Simulation summary

BiSbOSe2 (Cmc21) | DFT (PBEsol) | volume of the conventional unit cell (Z = 4) 460.3 Å³
Pt2CuSn4 (R-3m) | r²SCAN+rVV10 | cell volume V (hexagonal axes) 441.2 Å³ | number of atoms in the cell 21
Mg24Cd6AuGaS32 (P-43m) | r²SCANh | unit cell volume 1473 Å³ | number of formula units Z 1
Ge13C (I-4m2) | DFT (r2SCAN) | volume of the conventional unit cell 591.1 Å³ | number of formula units Z 2
cubic perovskite MgTlF3 | DFT-LDA | cell volume V (5 atoms) 64.00 Å³
SbIO6 (R-3) | DFT (r2SCAN) | unit-cell volume (hexagonal axes, 24 atoms) 279.1 Å³ | volume per atom 11.63 Å³
Ga2NP (P3m1) | PBE+D3(BJ) | volume of the conventional unit cell 64.22 Å³ | number of formula units Z 1
TiNbCo5Pt (Pmm2) | DFT (r2SCAN) | volume of the conventional unit cell 96.53 Å³ | number of atoms in the cell 8 | volume per atom 12.07 Å³
Sr4Te3Se (Pm-3m) | DFT (PBEsol) | cell volume V 277.4 Å³ | number of formula units Z 1 | volume per atom 34.67 Å³
ReAl2 (Fddd) | DFT (r2SCAN) | unit cell volume 344.2 Å³ | number of atoms in the cell 24
LiAgF2 (I4_1/amd) | DFT-LDA | cell volume (16 atoms) 179.7 Å³
CaZn2Al (R-3m) | PET-OMAD-S (machine-learned potential) | unit cell volume (hexagonal axes) 242.8 Å³ | number of formula units Z 3